{"formula": "AuO", "sg": "No. 12", "case": "H in an interstitial position", "xc": "r2SCAN+rVV10, against HSE06's band edges", "distance of the deepest charge transition level from the closer band edge [eV]": 0.14, "position of the defect's donor level below E_CBM [eV]": 0.59, "H⁺ interstitial formation energy at the valence band edge [eV]": 0.71}
{"formula": "MgLa2TaO6", "sg": "No. 148", "case": "-2% isotropic strain within the (11-20) plane", "xc": "PET-MAD-S 1.6 (machine-learned potential)", "E_strain [meV per atom]": 8.318, "average in-plane normal stress (+ tensile, − compressive) [GPa]": -5.490}